{"formula": "Al4AsSb3", "sg": "P3m1", "xc": "GGA-PBEsol", "compression modulus [GPa]": 57}
{"formula": "Sr2Pd4CuAs3", "sg": "P-4m2", "xc": "r²SCAN", "compression modulus [GPa]": 97}